DFT results

r2SCAN+rVV10 run on EuYAuTe3 [Cmcm] finished: calculated minimum vertical gap between the valence and conduction bands = 0.23 eV, calculated band-gap energy (incl. SOC) = 0.09 eV
r2SCAN run on IrPSe [Pca21], at 300 K finished: size of cubic forces relative to harmonic forces in per cent for classical thermal motion = 9, percentage of the inverse lifetime of heat-carrying phonons due to four-phonon collisions = 2, percentage contribution of tunneling to thermal conductivity = 0.00
r2SCAN+rVV10 run on monoclinic S₂SeSr [C2/c, #15] finished: mean atoms-in-molecules (AIM) basin volume for Sr = 19.1 Å^3, mean atoms-in-molecules (AIM) basin volume for Se = 29.9 Å^3, mean atoms-in-molecules (AIM) basin volume for S = 30.4 Å^3
HSE06 run on triclinic B₁₀C₁₀Cu₄I₅LiN₁₀ [P1, #1] finished: calculated band gap = 0.85 eV
HSE06 run on monoclinic Cu₂HgSeSiTe₃ [Cm, #8], (100) biaxial strain, ε = +2% finished: calculated band gap = 0.62 eV
r2SCAN run on orthorhombic sodium thallium calcium oxide (NaTlCa₂O₄) [Imma, #74] finished: heat of formation = -2.19 eV/atom
HSE06 run on α-quartz O₂Si [P3₂21, #154], Hf_Si–N_O (remark: Hf_Si–N_O(+3) may not be converged) finished: complex binding energy for (Hf_Si-N_O)³⁺ from Hf_Si⁰ + N_O¹⁺ + 2 h⁺ (positive means attraction) = 1.83 eV
r2SCAN run on orthorhombic yttrium tantalum rhodium antimonide (YTaRh₂Sb₂) [Pmn2₁, #31] finished: me* along c = 0.66 m0, me*[100] = 1.2 m0, electron effective mass along [010] = 1.5 m0
r2SCAN run on CsSc(HPO4)2 [P21/c] finished: hole effective mass along the a axis = 2.9 m0, hole effective mass mh* normal to the (001) plane = 24 m0, m*h,b = 28 m0
HSE06 run on a-Al–O (40 at.% Al and 60 at.% O), Pt_Al (remark: this method missed its lab check; a learned potential made the glass) finished: site-to-site standard deviation of the vertical transition level (+1 → 0) relative to the valence band maximum = 1.13 eV, site-to-site standard deviation of the vertical transition level (0 → +1) relative to the valence band maximum = 0.27 eV, site-to-site standard deviation of the vertical transition level (0 → -1) relative to the valence band maximum = 0.43 eV, site-to-site standard deviation of the vertical transition level (-1 → 0) relative to the valence band maximum = 0.43 eV, site-to-site standard deviation of the vertical transition level (-2 → -1) relative to the valence band maximum = 0.49 eV, site-to-site standard deviation of the vertical transition level (-3 → -2) relative to the valence band maximum = 0.55 eV
HSE06+SOC run on rhombohedral ordered Mg₀.₅Zn₀.₅O [R-3m, #166], electrons as charge carriers finished: Seebeck coefficient at 300 K and a carrier concentration of 1e+18 cm⁻³ = -339 uV/K, Seebeck coefficient at 300 K and a carrier concentration of 1e+19 cm⁻³ = -157 uV/K, Seebeck coefficient at 300 K and a carrier concentration of 1e+20 cm⁻³ = -43 uV/K
r2SCAN run on IrO2F [Cc] finished: net magnetization = 0.00 Bohr magnetons per atom
PBEsol+SOC run on Sc6Te2S [C2/m] finished: Drude plasma energy = 2.3 eV, root-mean-square Fermi velocity = 0.25 ×10⁶ m/s, ħω_ln = 17 meV, Allen–Dynes root-mean-square phonon frequency ω2 = 21 meV, product λ⟨ω²⟩ of electron-phonon coupling strength and mean-square phonon energy = 120 meV², phonon energy at which the cumulative electron-phonon coupling λ(ω) reaches half its total = 19 meV
r2SCAN+rVV10 run on rhombohedral gadolinium indium selenide (GdInSe₂) [R-3m, #166] finished: energy above the convex hull = 53 meV/atom, cohesive energy per atom = 4.55 eV/atom, mass density = 6.25 g/cm3
r2SCAN run on orthorhombic LiO₄PRb₂ [Cmc2₁, #36] finished: maximum longitudinal piezoelectric coefficient e33* = 0.07 C/m2, maximum longitudinal piezoelectric coefficient d33* = 1.3 pC/N, highest shear-mode piezoelectric charge coefficient = 2.4 pC/N, hydrostatic charge coefficient dh (absolute value) = 0.4 pC/N, maximum g33 over all directions = 21.4 mV m/N, highest electromechanical coupling constant K² (thickness mode) = 0.1 %
r2SCAN run on YbAg2 [Imma] finished: average Yb Bader charge = 1.38 e, average Ag Bader charge = -0.69 e
r2SCAN run on orthorhombic Zr-Ni-Pt compound ZrNiPt [Cmcm, #63] finished: ε2 at 0.5 eV excluding the intraband (Drude) term = 69, ε2 at 0.75 eV excluding the intraband (Drude) term = 57, ε2 at 1 eV excluding the intraband (Drude) term = 44, ε2 at 1.25 eV excluding the intraband (Drude) term = 37, ε2 at 1.5 eV excluding the intraband (Drude) term = 35, ε2 at 2 eV excluding the intraband (Drude) term = 27
HSE06+D3(BJ) run on As4Se5 [P21/m], at 1.5 GPa finished: calculated band gap = 1.44 eV
r2SCAN run on trigonal GeO₆TeZn [P312, #149] finished: mass density = 6.19 g/cm3, E_compound − E_competing phases = 9 meV/atom, cohesive energy per atom = 4.17 eV/atom
PET-OMAD-S (machine-learned potential) run on ZrV2N [P4/nmm] finished: Hill-averaged shear modulus GH = 69.52 GPa, Hill-averaged Young's modulus = 187.0 GPa, elastic stiffness c11 = 345.6 GPa, elastic stiffness c12 = 158.4 GPa, elastic stiffness c13 = 116.4 GPa, elastic stiffness c33 = 340.5 GPa
r2SCAN run on Zn2Al3 [C2/m] finished: Zn-3d N(EF) per eV per Zn atom = 0.013, Al-3p N(EF) per eV per Al atom = 0.30
r2SCAN run on orthorhombic La-Ni-Al compound La₃Ni₂Al₂ [Pbcm, #57] finished: V/N = 23.1 A^3/atom
r2SCAN with HSE06's shift run on a-Si-N-C-H (30 at.% N, 19 at.% C and 11 at.% H, balance Si, mass density 2.540 g cm⁻³) (remark: a learned potential made the glass; this method failed a lab check: refractive index) finished: n (λ = 633 nm) = 2.305
r2SCAN+rVV10 run on rhombohedral Cl₂HPu [R3m, #160] finished: net magnetization = 1.25 Bohr magnetons per atom